First-principles data

LuNbGe (P4/nmm) by r2SCAN (remark: the magnetic order is undecided) → total magnetic moment 0.64 μB per formula unit
NbGaSi (Fdd2) by r²SCAN+rVV10 → total magnetic moment 0.00 μB per formula unit
tetragonal Cr3FeAl4 (P4/mmm, No. 123) by PBEsol (remark: not the ground state) → total magnetic moment 8.48 μB per formula unit
orthorhombic LaHf2TaN5 (Cmcm, No. 63) by PBE → total magnetic moment 0.00 μB per formula unit
Cu2MnSiSe4 (I-42m) by LC-ωPBE (remark: other calculations of this phase find no net moment) → total magnetic moment 5.00 μB per formula unit
Fe3Ir5 (P2/m) by HSE06 → total magnetic moment 0.00 μB per formula unit
tetragonal TiMnRuGe (I-4m2, No. 119) by r2SCAN → total magnetic moment 0.00 μB per formula unit
Sr4IrMnO8 (P4/mmm) by r2SCAN (remark: another spin order may be lower) → total magnetic moment 4.56 μB per formula unit
monoclinic Ba19Ga9N9 (C2/m, No. 12) by r²SCAN+rVV10 → total magnetic moment 0.00 μB per formula unit
MgZr3Os2 (P4/mmm) by r²SCAN+rVV10 → total magnetic moment 0.00 μB per formula unit
InPS4 (I-4) by r²SCAN+rVV10 → total magnetic moment 0.00 μB per formula unit
cubic IrCo3 (Pm-3m, No. 221) by AM05 → total magnetic moment 3.84 μB per formula unit
cubic Mg2Sn3Se7S (P213, No. 198) by r²SCAN+rVV10 → total magnetic moment 0.00 μB per formula unit
trigonal CeB12H12 (P31c, No. 159) by r2SCAN → total magnetic moment 2.0 μB per formula unit
ZrMnB4 (P6/mmm) by r2SCAN → total magnetic moment 0.00 μB per formula unit
cubic VNiP (F-43m, No. 216) by LDA (remark: another spin order may be lower) → total magnetic moment 1.75 μB per formula unit